Calculated properties

Crystal	Space group	Theory	Result
TaZrW<sub>2</sub>C<sub>3</sub>	R3m	PET-OMat-S (machine-learned potential)	unit cell volume (hexagonal axes, 21 atoms) 260.4 Å³; volume per atom 12.40 Å³
HfSSe	P3m1	PET-OMat-S+D3(BJ) (machine-learned potential)	unit cell volume 68.83 Å³; number of atoms in the cell 3; volume per atom 22.94 Å³
InAlSb2	P-6m2	PET-OMat-S (machine-learned potential)	unit cell volume 128.2 Å³; number of formula units Z 1; volume per atom 32.04 Å³
chalcopyrite InGaSb<sub>2</sub>	-	PET-MAD-S 1.6 (machine-learned potential)	unit cell volume 509.1 Å³; number of formula units Z 4